| crystal | symmetry | theory | formation enthalpy [eV per atom] |
|---|---|---|---|
| 1T-PdSe₂ | P3̄m1, no. 164 | r2SCAN+rVV10 | -0.3 |
| Sr4MgV3O12 | I4/mmm | r2SCAN+U | -2.9 |